DFT results

[HSE06+BSE] Li5NBr2 (space group Immm): binding energy of the lowest direct exciton = 0.640 eV, energy of the lowest bright exciton = 2.969 eV, refractive index at 589 nm with excitons = 2.166
[HSE06+BSE] AsOF (space group Cc), +1% biaxial strain in the (100) plane: binding energy of the lowest direct exciton = 1.265 eV, energy of the lowest bright exciton = 4.391 eV, refractive index at 589 nm with excitons = 1.891
[G0W0+BSE] CH3F (space group P2_1/c): binding energy of the lowest direct exciton = 3.570 eV, energy of the lowest bright exciton = 10.19 eV, refractive index at 589 nm with excitons = 1.399
[G0W0+BSE] aluminum arsenate (AlAsO4) (space group F-43m): binding energy of the lowest direct exciton = 1.993 eV, refractive index at 589 nm with excitons = 1.442; vs experimental value: AlAsO4 (trigonal, P3121): refractive index = 1.596 (at 589.6 nm)
[G0W0+BSE] Ga2F3 (space group C2/m): binding energy of the lowest direct exciton = 0.539 eV, energy of the lowest bright exciton = 4.026 eV, reflectance at 589 nm = 12.24 %, refractive index at 589 nm = 2.077
[HSE06+BSE] ScTaO4 (space group P2/c), on the lattice of ScBiO4: binding energy of the lowest direct exciton = 0.596 eV, energy of the lowest bright exciton = 4.967 eV, refractive index at 589 nm with excitons = 2.268
[G0W0+BSE] LiScHf2O6 (space group R3), same cell size and shape as LiScPb2O6: binding energy of the lowest direct exciton = 0.963 eV, energy of the lowest bright exciton = 5.825 eV, refractive index at 589 nm with excitons = 2.075
[HSE06+BSE] Sc2CdO4 (space group R3m): binding energy of the lowest direct exciton = 0.502 eV, energy of the lowest bright exciton = 3.234 eV, refractive index at 589 nm with excitons = 2.143